We ran r2SCAN+U on tetragonal Mg14NiCoO16 in P4/mmm, tetragonal and found that its largest spin moment within a sphere is 2.59 μB.
We ran AM05 on tetragonal Mg3Zn3Y4Mn2 in I4/mmm, tetragonal and found that its net moment is 0.6 μB/atom.